r²SCAN+rVV10 predicts that MgGaAlTe4 in I-4 has a cv at 298 K of 0.260 J g⁻¹ K⁻¹.
r²SCAN+U gives ZnInMoF₆ in No. 149 a cv at 298 K of 0.504 J g⁻¹ K⁻¹.
r²SCAN gives Rb₂LiPO₄ in No. 36 a cv at 298 K of 0.533 J g⁻¹ K⁻¹.
r²SCAN gives SrCrTeO₆ in No. 163 a cv at 298 K of 0.454 J g⁻¹ K⁻¹.
r²SCAN+rVV10 predicts that Sr3AlAs3 in Cmce has a cv at 298 K of 0.322 J g⁻¹ K⁻¹.
r²SCAN predicts that BaZrN2 in P4/nmm has a cv at 298 K of 0.320 J g⁻¹ K⁻¹.
r²SCAN predicts that BaAgSF in P4/nmm has a cv at 298 K of 0.320 J g⁻¹ K⁻¹.
r²SCAN predicts that LiBaZr₂F₁₁ in No. 87 has a cv at 298 K of 0.584 J g⁻¹ K⁻¹.
r²SCAN gives RbSm₂CuS₄ in No. 63 a cv at 298 K of 0.324 J g⁻¹ K⁻¹.
r²SCAN predicts that Nd₂SiO₄Se in No. 57 has a cv at 298 K of 0.329 J g⁻¹ K⁻¹.
r²SCAN+rVV10 predicts that BaCaAgBi in No. 216 has a cv at 298 K of 0.199 J g⁻¹ K⁻¹.
r²SCAN+rVV10 gives Ca2Al2Se5 in P-3m1 a cv at 298 K of 0.392 J g⁻¹ K⁻¹.
r²SCAN predicts that PbZnF₆ in No. 148 has a cv at 298 K of 0.446 J g⁻¹ K⁻¹.
r²SCAN gives M-EuTaO₄ a cv at 298 K of 0.290 J g⁻¹ K⁻¹.
r²SCAN gives Lu₂TiO₅ in No. 62 a cv at 298 K of 0.321 J g⁻¹ K⁻¹.
r²SCAN gives CaGeO₃ in No. 15 a cv at 298 K of 0.583 J g⁻¹ K⁻¹.
r²SCAN gives zircon-type HoVO₄ a cv at 298 K of 0.396 J g⁻¹ K⁻¹.